Calculated properties

compound & theory & remark & result \\
\hline
InP/In0.625Al0.375As0.6875P0.3125 interface, strained to InP (001) & HSE06 with spin–orbit coupling & - & Ec(In0.625Al0.375As0.6875P0.3125) - Ec(InP) 0.180 eV; Ev(InP) - Ev(In0.625Al0.375As0.6875P0.3125) -0.159 eV; computed energy gap of InP 1.384 eV; computed energy gap of In0.625Al0.375As0.6875P0.3125 1.405 eV \\
K0.5Na0.5TaO3/Ba0.5Ca0.5Zr0.25Ti0.75O3 on K0.5Na0.5TaO3(001) & a dielectric-dependent hybrid with spin–orbit coupling & this method failed a lab check: barrier for electrons & Ec(Ba0.5Ca0.5Zr0.25Ti0.75O3) - Ec(K0.5Na0.5TaO3) -0.099 eV \\
β-Ga2O3/β-Al0.25In0.25Ga1.5O3 interface, strained to β-Ga2O3 (001) & a dielectric-dependent hybrid with spin–orbit coupling & - & Ec(β-Al0.25In0.25Ga1.5O3) - Ec(β-Ga2O3) 0.00262 eV; computed energy gap of β-Ga2O3 5.04 eV; computed energy gap of β-Al0.25In0.25Ga1.5O3 5.04 eV \\
In0.25Al0.0625Ga0.6875As/In0.4375Al0.5Ga0.0625As0.75P0.25 on InP(001) & HSE06 with spin–orbit coupling & - & Ec(In0.4375Al0.5Ga0.0625As0.75P0.25) - Ec(In0.25Al0.0625Ga0.6875As) 0.480 eV; Ev(In0.25Al0.0625Ga0.6875As) - Ev(In0.4375Al0.5Ga0.0625As0.75P0.25) 0.343 eV; computed energy gap of In0.25Al0.0625Ga0.6875As 0.722 eV; computed energy gap of In0.4375Al0.5Ga0.0625As0.75P0.25 1.545 eV \\
In0.75Al0.25As0.75Sb0.25/InGaSb (In content 12.5%) interface, strained to GaSb (001) & HSE06 with spin–orbit coupling & - & Ec(In0.125Ga0.875Sb) - Ec(In0.75Al0.25As0.75Sb0.25) 0.446 eV; Ev(In0.75Al0.25As0.75Sb0.25) - Ev(In0.125Ga0.875Sb) -0.523 eV; computed energy gap of In0.75Al0.25As0.75Sb0.25 0.531 eV; computed energy gap of In0.125Ga0.875Sb 0.453 eV \\